Computed values

monoclinic FeCoSi4 in C2/m
functional: DFT (PBEsol)
unit-cell volume: 302.5 Å³
number of formula units Z: 4

WC-type MoP
functional: PET-OMat-S (machine-learned potential)
unit cell volume: 29.00 Å³
number of formula units Z: 1

Cu3Mg2TaO6 in P63/mcm
functional: r2SCAN meta-GGA
unit cell volume: 282.5 Å³
number of atoms in the cell: 24

cubic V4Fe4BiSb3 in P-43m
functional: SevenNet-0 (machine-learned potential)
conventional cell volume: 200.9 Å³
number of atoms in the cell: 12

Pb4SnSe4Te in R3m
functional: DFT-LDA
unit cell volume (hexagonal axes, 30 atoms): 860.6 Å³

tetragonal LaVSi in P4/nmm
functional: r2SCAN meta-GGA
unit cell volume (6 atoms): 130.9 Å³
volume per atom: 21.82 Å³

trigonal Tl2WO4 in P-3m1
functional: HSE06 hybrid DFT
unit cell volume: 296.2 Å³
number of atoms in the cell: 14

orthorhombic TmAu3 in Pmmn
functional: optB86b-vdW
unit cell volume (8 atoms): 152.7 Å³

orthorhombic GeSSe in Pmm2
functional: rVV10
remark: doubtful: it relaxed to a cell whose proportions differ from the given one's by over 8%
unit cell volume (Z = 1): 74.78 Å³

trigonal CaCd5As4 in P-3m1
functional: DFT (PBEsol)
cell volume: 229.7 Å³
number of formula units Z: 1

antifluorite Ca2Si
functional: r2SCAN+rVV10
unit cell volume (Z = 4): 363.7 Å³

hexagonal SrO in P63/mmc
functional: DFT (PBEsol)
unit cell volume (Z = 2): 66.59 Å³
volume per atom: 16.65 Å³

tetragonal NiAuCu2Sn8 in I4/mmm
functional: HSE06 hybrid DFT
volume of the conventional unit cell (24 atoms): 542.4 Å³
volume per atom: 22.60 Å³

trigonal BeZn2Se2Te in P3m1
functional: HSE06 hybrid DFT
cell volume V (12 atoms): 274.7 Å³

tetragonal HgCl in I4/mmm
functional: PET-MAD (a learned potential that was trained on r2SCAN), at its own relaxed structure and not DFT's
volume of the conventional unit cell (8 atoms): 226.2 Å³

tetragonal Au3PSe4 in I-42m
functional: PET-OMAD-S (machine-learned potential)
unit cell volume: 380.9 Å³
number of formula units Z: 2